Simulation summary

With r2SCAN+U, we obtain for Y₂MnCrO₆ (P2₁/c, monoclinic) a S_vib(50 K) of 7 J/(mol K), a S_vib(100 K) of 35 J/(mol K), a S_vib(200 K) of 110 J/(mol K), a S_vib(298 K) of 179 J/(mol K), a S_vib(600 K) of 330 J/(mol K) and a S_vib(1000 K) of 452 J/(mol K).